crystal, symmetry, functional, remark, energy difference ΔE with respect to the Fd3̄m phase [meV atom⁻¹]
Cu₂In, I4/mmm, SOGGA11, doubtful, 49.27